Compound, Symmetry, Method, Result
Ni7Pt5, P2, r2SCAN, cell volume 154.4 Å³; number of formula units Z 1
SrMgZnGa2, I-4m2, r²SCAN+D3(BJ), cell volume V 214.3 Å³; number of atoms in the cell 10
wurtzite BeO, P63mc, PBEsol, volume of the conventional unit cell (4 atoms) 27.34 Å³; volume per atom 6.834 Å³
CdBeTe2 (cadmium beryllium telluride), "I-42d, tetragonal", r²SCAN+rVV10, volume of the conventional unit cell 445.6 Å³; number of formula units Z 4; volume per atom 27.85 Å³
CsBaVS4 (cesium barium vanadium sulfide), "Pnma, orthorhombic", r²SCAN+rVV10, unit cell volume (28 atoms) 808.6 Å³
In4Se3S, "P3m1, trigonal", MACE-MPA-0+D3(BJ) (machine-learned potential), conventional cell volume 235.8 Å³; number of formula units Z 1
alpha-LiGaO2, -, r2SCAN, "unit-cell volume (hexagonal axes, 12 atoms) 105.8 Å³"
MgHfZrIn3, I4/mmm, r²SCAN+D3(BJ)-ATM, volume of the conventional unit cell 518.9 Å³; number of formula units Z 4; volume per atom 21.62 Å³
GdRu2P2 (gadolinium ruthenium phosphide), "I4/mmm, tetragonal", r2SCAN, cell volume V 157.7 Å³; number of atoms in the cell 10
K2FeRuO6 (potassium iron ruthenium oxide), "R3m, rhombohedral", SevenNet-l3i5 (machine-learned potential), unit-cell volume (hexagonal axes) 439.4 Å³; number of formula units Z 3
Lu2ScCuO6, P-1, SevenNet-0 (machine-learned potential), unit cell volume (10 atoms) 119.4 Å³
ZnNi2O4 (zinc nickel oxide), "I41/a, tetragonal", r²SCAN+U, conventional cell volume (Z = 4) 275.2 Å³
SrAgCuSi2 (strontium silver copper silicide), "F222, orthorhombic", r2SCAN, conventional cell volume (20 atoms) 375.4 Å³
wurtzite GaP, P63mc, PBEsol, cell volume 80.30 Å³; number of formula units Z 2
AgPSe, Pnma, PET-MAD-S 1.6 (machine-learned potential), unit-cell volume (12 atoms) 275.3 Å³
Li3TaNb2Co3Al3, "Cc, monoclinic", r²SCAN+rVV10, volume of the conventional unit cell (48 atoms) 639.5 Å³